With DFT (r2SCAN), we obtain for ordered Cs0.5K0.5C2N3 in C2/c an isochoric heat capacity (50 K) of 42.6 J/(mol K), an isochoric heat capacity (100 K) of 67.8 J/(mol K), an isochoric heat capacity (200 K) of 88.8 J/(mol K), an isochoric heat capacity (298 K) of 101.4 J/(mol K), an isochoric heat capacity (600 K) of 122.4 J/(mol K) and an isochoric heat capacity (1000 K) of 135.0 J/(mol K). With r2SCAN+rVV10, we obtain for TaS3 (tantalum trisulfide) in C2/m an isochoric heat capacity (50 K) of 15.6 J/(mol K), an isochoric heat capacity (100 K) of 42.0 J/(mol K), an isochoric heat capacity (200 K) of 74.8 J/(mol K), an isochoric heat capacity (298 K) of 86.8 J/(mol K), an isochoric heat capacity (600 K) of 96.4 J/(mol K) and an isochoric heat capacity (1000 K) of 98.4 J/(mol K). With r2SCAN+rVV10, we obtain for RbHoS2 in R-3m an isochoric heat capacity (50 K) of 33.6 J/(mol K), an isochoric heat capacity (100 K) of 64.4 J/(mol K), an isochoric heat capacity (200 K) of 87.6 J/(mol K), an isochoric heat capacity (298 K) of 94.0 J/(mol K), an isochoric heat capacity (600 K) of 98.4 J/(mol K) and an isochoric heat capacity (1000 K) of 99.2 J/(mol K). With r2SCAN+rVV10, we obtain for Ag2CdSiTe3S in Cm an isochoric heat capacity (50 K) of 92.0 J/(mol K), an isochoric heat capacity (100 K) of 142.4 J/(mol K), an isochoric heat capacity (200 K) of 176.8 J/(mol K), an isochoric heat capacity (298 K) of 188.0 J/(mol K), an isochoric heat capacity (600 K) of 196.8 J/(mol K) and an isochoric heat capacity (1000 K) of 198.4 J/(mol K). With r2SCAN+U, we obtain for MgNiCo3O8 in R-3m an isochoric heat capacity (50 K) of 18 J/(mol K), an isochoric heat capacity (100 K) of 66 J/(mol K), an isochoric heat capacity (200 K) of 168 J/(mol K), an isochoric heat capacity (298 K) of 231 J/(mol K), an isochoric heat capacity (600 K) of 295 J/(mol K) and an isochoric heat capacity (1000 K) of 313 J/(mol K). Calculations on AgZnInF6 in P-31c with DFT (r2SCAN) yield an isochoric heat capacity (50 K) of 56.7 J/(mol K), an isochoric heat capacity (100 K) of 110.7 J/(mol K), an isochoric heat capacity (200 K) of 171.9 J/(mol K), an isochoric heat capacity (298 K) of 196.2 J/(mol K), an isochoric heat capacity (600 K) of 216.9 J/(mol K) and an isochoric heat capacity (1000 K) of 221.4 J/(mol K). Calculations on AlO(OH) in Pmn21 with DFT (r2SCAN) yield an isochoric heat capacity (50 K) of 1.2 J/(mol K), an isochoric heat capacity (100 K) of 8.8 J/(mol K), an isochoric heat capacity (200 K) of 33.6 J/(mol K), an isochoric heat capacity (298 K) of 50.8 J/(mol K), an isochoric heat capacity (600 K) of 75.2 J/(mol K) and an isochoric heat capacity (1000 K) of 87.2 J/(mol K). Measurements on Al2O3(H2O) (diaspore, Pnma) find a heat capacity of 25.22 cal/(mol K) (298 K). With DFT (r2SCAN), we obtain for CoZr6Cl15 in Im-3m an isochoric heat capacity (50 K) of 145 J/(mol K), an isochoric heat capacity (100 K) of 321 J/(mol K), an isochoric heat capacity (200 K) of 466 J/(mol K), an isochoric heat capacity (298 K) of 508 J/(mol K), an isochoric heat capacity (600 K) of 539 J/(mol K) and an isochoric heat capacity (1000 K) of 546 J/(mol K). With r2SCAN+U+rVV10, we obtain for CoAuF6 in P-1 an isochoric heat capacity (50 K) of 40.0 J/(mol K), an isochoric heat capacity (100 K) of 87.2 J/(mol K), an isochoric heat capacity (200 K) of 139.2 J/(mol K), an isochoric heat capacity (298 K) of 164.0 J/(mol K), an isochoric heat capacity (600 K) of 188.8 J/(mol K) and an isochoric heat capacity (1000 K) of 195.2 J/(mol K). Calculations on ZnBr2 (zinc bromide) in I41/acd with r2SCAN+rVV10 yield an isochoric heat capacity (50 K) of 35.4 J/(mol K), an isochoric heat capacity (100 K) of 55.8 J/(mol K), an isochoric heat capacity (200 K) of 68.7 J/(mol K), an isochoric heat capacity (298 K) of 72.0 J/(mol K), an isochoric heat capacity (600 K) of 74.1 J/(mol K) and an isochoric heat capacity (1000 K) of 74.7 J/(mol K). In experiments on ZnBr2 (I41/acd), the heat capacity is 65.69 J/(mol K) (298 K). With DFT (r2SCAN), we obtain for K3Cu3As2 in R-3m an isochoric heat capacity (50 K) of 92.0 J/(mol K), an isochoric heat capacity (100 K) of 151.2 J/(mol K), an isochoric heat capacity (200 K) of 184.0 J/(mol K), an isochoric heat capacity (298 K) of 192.0 J/(mol K), an isochoric heat capacity (600 K) of 197.6 J/(mol K) and an isochoric heat capacity (1000 K) of 199.2 J/(mol K). Calculations on LaLuO3 (lanthanum lutetium oxide) in R-3 with DFT (r2SCAN) yield an isochoric heat capacity (50 K) of 23.0 J/(mol K), an isochoric heat capacity (100 K) of 52.0 J/(mol K), an isochoric heat capacity (200 K) of 89.0 J/(mol K), an isochoric heat capacity (298 K) of 105.0 J/(mol K), an isochoric heat capacity (600 K) of 119.0 J/(mol K) and an isochoric heat capacity (1000 K) of 122.5 J/(mol K). With r2SCAN+rVV10, we obtain for KMnSb in P4/nmm an isochoric heat capacity (50 K) of 31.2 J/(mol K), an isochoric heat capacity (100 K) of 57.0 J/(mol K), an isochoric heat capacity (200 K) of 69.6 J/(mol K), an isochoric heat capacity (298 K) of 72.3 J/(mol K), an isochoric heat capacity (600 K) of 74.1 J/(mol K) and an isochoric heat capacity (1000 K) of 74.7 J/(mol K). With DFT (r2SCAN), we obtain for MgCdPu2O8 in Cmmm an isochoric heat capacity (50 K) of 43 J/(mol K), an isochoric heat capacity (100 K) of 108 J/(mol K), an isochoric heat capacity (200 K) of 198 J/(mol K), an isochoric heat capacity (298 K) of 241 J/(mol K), an isochoric heat capacity (600 K) of 282 J/(mol K) and an isochoric heat capacity (1000 K) of 293 J/(mol K). Calculations on Li2TaNbO6 in R3 with DFT (r2SCAN) yield an isochoric heat capacity (50 K) of 19 J/(mol K), an isochoric heat capacity (100 K) of 67 J/(mol K), an isochoric heat capacity (200 K) of 147 J/(mol K), an isochoric heat capacity (298 K) of 188 J/(mol K), an isochoric heat capacity (600 K) of 230 J/(mol K) and an isochoric heat capacity (1000 K) of 242 J/(mol K). With r2SCAN+U, we obtain for weberite-type Ag2NiCrF7 in Imma an isochoric heat capacity (50 K) of 63 J/(mol K), an isochoric heat capacity (100 K) of 129 J/(mol K), an isochoric heat capacity (200 K) of 205 J/(mol K), an isochoric heat capacity (298 K) of 235 J/(mol K), an isochoric heat capacity (600 K) of 263 J/(mol K) and an isochoric heat capacity (1000 K) of 271 J/(mol K). Calculations on InGaTeO6 in P-31c with DFT (r2SCAN) yield an isochoric heat capacity (50 K) of 19.8 J/(mol K), an isochoric heat capacity (100 K) of 59.4 J/(mol K), an isochoric heat capacity (200 K) of 124.2 J/(mol K), an isochoric heat capacity (298 K) of 162.9 J/(mol K), an isochoric heat capacity (600 K) of 205.2 J/(mol K) and an isochoric heat capacity (1000 K) of 216.9 J/(mol K). Calculations on La2O2(SeO4) in C2/c with DFT (r2SCAN) yield an isochoric heat capacity (50 K) of 36.0 J/(mol K), an isochoric heat capacity (100 K) of 86.4 J/(mol K), an isochoric heat capacity (200 K) of 144.9 J/(mol K), an isochoric heat capacity (298 K) of 174.6 J/(mol K), an isochoric heat capacity (600 K) of 207.9 J/(mol K) and an isochoric heat capacity (1000 K) of 217.8 J/(mol K). With DFT (r2SCAN), we obtain for Cs2TcF6 in P-3m1 an isochoric heat capacity (50 K) of 75.6 J/(mol K), an isochoric heat capacity (100 K) of 125.1 J/(mol K), an isochoric heat capacity (200 K) of 173.7 J/(mol K), an isochoric heat capacity (298 K) of 195.3 J/(mol K), an isochoric heat capacity (600 K) of 216.0 J/(mol K) and an isochoric heat capacity (1000 K) of 221.4 J/(mol K). With DFT (r2SCAN), we obtain for Ca3MoO6 in R-3 an isochoric heat capacity (50 K) of 21 J/(mol K), an isochoric heat capacity (100 K) of 74 J/(mol K), an isochoric heat capacity (200 K) of 155 J/(mol K), an isochoric heat capacity (298 K) of 195 J/(mol K), an isochoric heat capacity (600 K) of 233 J/(mol K) and an isochoric heat capacity (1000 K) of 243 J/(mol K). With DFT (r2SCAN), we obtain for BaLa2In2O7 in P42/mnm an isochoric heat capacity (50 K) of 59 J/(mol K), an isochoric heat capacity (100 K) of 137 J/(mol K), an isochoric heat capacity (200 K) of 220 J/(mol K), an isochoric heat capacity (298 K) of 254 J/(mol K), an isochoric heat capacity (600 K) of 287 J/(mol K) and an isochoric heat capacity (1000 K) of 294 J/(mol K). With DFT (r2SCAN), we obtain for SrHf(BO3)2 in R-3 an isochoric heat capacity (50 K) of 31 J/(mol K), an isochoric heat capacity (100 K) of 74 J/(mol K), an isochoric heat capacity (200 K) of 129 J/(mol K), an isochoric heat capacity (298 K) of 162 J/(mol K), an isochoric heat capacity (600 K) of 212 J/(mol K) and an isochoric heat capacity (1000 K) of 234 J/(mol K). With DFT (r2SCAN), we obtain for SrMgAsF in P4/nmm an isochoric heat capacity (50 K) of 24.0 J/(mol K), an isochoric heat capacity (100 K) of 56.8 J/(mol K), an isochoric heat capacity (200 K) of 84.0 J/(mol K), an isochoric heat capacity (298 K) of 92.0 J/(mol K), an isochoric heat capacity (600 K) of 97.6 J/(mol K) and an isochoric heat capacity (1000 K) of 99.2 J/(mol K). With DFT (r2SCAN), we obtain for CaAuAs in P63/mmc an isochoric heat capacity (50 K) of 34.2 J/(mol K), an isochoric heat capacity (100 K) of 57.0 J/(mol K), an isochoric heat capacity (200 K) of 69.3 J/(mol K), an isochoric heat capacity (298 K) of 72.3 J/(mol K), an isochoric heat capacity (600 K) of 74.1 J/(mol K) and an isochoric heat capacity (1000 K) of 74.7 J/(mol K). Calculations on pyrochlore manganese pyroantimonate (Mn2Sb2O7) with r2SCAN+U yield an isochoric heat capacity (50 K) of 38 J/(mol K), an isochoric heat capacity (100 K) of 97 J/(mol K), an isochoric heat capacity (200 K) of 172 J/(mol K), an isochoric heat capacity (298 K) of 210 J/(mol K), an isochoric heat capacity (600 K) of 253 J/(mol K) and an isochoric heat capacity (1000 K) of 266 J/(mol K). Calculations on ZnGa2TeSe3 in P1 with r2SCAN+rVV10 yield an isochoric heat capacity (50 K) of 61.6 J/(mol K), an isochoric heat capacity (100 K) of 116.9 J/(mol K), an isochoric heat capacity (200 K) of 155.4 J/(mol K), an isochoric heat capacity (298 K) of 165.2 J/(mol K), an isochoric heat capacity (600 K) of 172.2 J/(mol K) and an isochoric heat capacity (1000 K) of 173.6 J/(mol K). With r2SCAN+rVV10, we obtain for Sn2Sb2Se5 in P-3m1 an isochoric heat capacity (50 K) of 123.3 J/(mol K), an isochoric heat capacity (100 K) of 188.1 J/(mol K), an isochoric heat capacity (200 K) of 214.2 J/(mol K), an isochoric heat capacity (298 K) of 219.6 J/(mol K), an isochoric heat capacity (600 K) of 223.2 J/(mol K) and an isochoric heat capacity (1000 K) of 224.1 J/(mol K). With DFT (r2SCAN), we obtain for ZnAlCrS4 in Imma an isochoric heat capacity (50 K) of 21.7 J/(mol K), an isochoric heat capacity (100 K) of 70.0 J/(mol K), an isochoric heat capacity (200 K) of 130.2 J/(mol K), an isochoric heat capacity (298 K) of 151.9 J/(mol K), an isochoric heat capacity (600 K) of 168.7 J/(mol K) and an isochoric heat capacity (1000 K) of 172.2 J/(mol K). Calculations on β-zinc molybdate (ZnMoO4) with DFT (r2SCAN) yield an isochoric heat capacity (50 K) of 16.2 J/(mol K), an isochoric heat capacity (100 K) of 46.2 J/(mol K), an isochoric heat capacity (200 K) of 88.8 J/(mol K), an isochoric heat capacity (298 K) of 111.6 J/(mol K), an isochoric heat capacity (600 K) of 137.4 J/(mol K) and an isochoric heat capacity (1000 K) of 144.6 J/(mol K). With r2SCAN+U+rVV10, we obtain for Rb2WBr6 in C2/m an isochoric heat capacity (50 K) of 133.2 J/(mol K), an isochoric heat capacity (100 K) of 186.3 J/(mol K), an isochoric heat capacity (200 K) of 213.3 J/(mol K), an isochoric heat capacity (298 K) of 218.7 J/(mol K), an isochoric heat capacity (600 K) of 223.2 J/(mol K) and an isochoric heat capacity (1000 K) of 224.1 J/(mol K). Calculations on Co4Nb2O9 in P-3c1 with r2SCAN+U yield an isochoric heat capacity (50 K) of 39 J/(mol K), an isochoric heat capacity (100 K) of 123 J/(mol K), an isochoric heat capacity (200 K) of 237 J/(mol K), an isochoric heat capacity (298 K) of 294 J/(mol K), an isochoric heat capacity (600 K) of 350 J/(mol K) and an isochoric heat capacity (1000 K) of 364 J/(mol K). Calculations on Sr2BiAlS5 in Cmc21 with DFT (r2SCAN) yield an isochoric heat capacity (50 K) of 64.8 J/(mol K), an isochoric heat capacity (100 K) of 133.2 J/(mol K), an isochoric heat capacity (200 K) of 188.1 J/(mol K), an isochoric heat capacity (298 K) of 206.1 J/(mol K), an isochoric heat capacity (600 K) of 219.6 J/(mol K) and an isochoric heat capacity (1000 K) of 222.3 J/(mol K).